Calculated properties

Calculations on triclinic SrSc2Se4O12 [P-1] with r2SCAN meta-GGA yield a formation energy relative to the convex hull of 2 meV atom⁻¹, an E_coh of 4.82 eV atom⁻¹ and a calculated density of 3.95 g/cc.
Calculations on MgTi2In2 [P4/mbm] with r2SCAN meta-GGA yield a maximum local spin magnetic moment μ_spin within a sphere of 1.14 Bohr magnetons and a ΔE (lowest non-altermagnetic order minus lowest altermagnetic order) of -38 meV per magnetic atom.
Calculations on the (100) surface of Au2Ag [Pnma] (11.6 Å film) with r2SCAN+SOC (remark: doubtful: the k-mesh, or the interpolation on it, may be too coarse) yield a work function φ of 4.64 eV.
Calculations on NbRu2Zn [Fm-3m] (at 10 GPa) with HSE06 hybrid DFT yield a frequency of the lowest Γ-point optical mode (negative values denote imaginary frequencies) of 193.7 cm⁻¹.
Calculations on Cr2O3 [R-3c] with PBEsol+U yield a frequency ω of the strongest infrared-active mode of 532 cm⁻¹, an IR intensity of the most intense mode of 1626 km/mol, an IR intensity summed over all modes of 3681 km/mol and a max. polar LO freq. of 710 cm⁻¹.
With r2SCAN+rVV10, we obtain for monoclinic SnHgCu2TeSe3 [Cm] a phonon free energy at 50 K of 22 meV atom⁻¹, a phonon free energy at 100 K of 15 meV atom⁻¹, a phonon free energy at 200 K of -13 meV atom⁻¹, a phonon free energy at 298 K of -52 meV atom⁻¹, a phonon free energy at 600 K of -215 meV atom⁻¹ and a phonon free energy at 1000 K of -491 meV atom⁻¹.
Calculations on tetragonal Mn2Rb3Br7 [I4/mmm] with r2SCAN+U+rVV10 shifted to the HSE06 gap yield an ordinary refractive index at 589 nm of 1.84 and a RI at 589 nm (along c) of 1.83.
With r2SCAN+rVV10, we obtain for monoclinic PaAg2Na2Te4 [C2/m] an average volume per atom of 28.9 A^3/atom.
Calculations on orthorhombic RhPdTe [Pnma] with r2SCAN meta-GGA yield an electric field gradient (EFG) V_zz at palladium nuclei of 1.22 ×10²¹ V/m², a η_Q(Pd) of 0.90, a Pd NQCC (absolute value) of 19.5 MHz, a max. NQR freq. (Pd) of 5.23 MHz, an electric field gradient (EFG) V_zz at rhodium nuclei of -2.65 ×10²¹ V/m² and a η_Q(Rh) of 0.47.
With r2SCAN+U, we obtain for monoclinic CoMg5O6 [C2/m] (at 600 K) a third- to second-order force ratio F_3/F_2 in percent at classical thermal displacements of 18 and a four-phonon scattering as a percentage of all scattering of heat-carrying phonons of 13.
Calculations on tetragonal MnCuSrGe2 [I-4m2] (+2% uniaxial strain along [001]) with HSE06 hybrid DFT (remark: doubtful) yield an average volume per atom of 20.2 A^3/atom.
With HSE06 hybrid DFT, we obtain for monoclinic LaTiP2O8 [C2] a max. abs. magnetic moment per Ti atom (within atomic spheres) of 0.69 Bohr magnetons.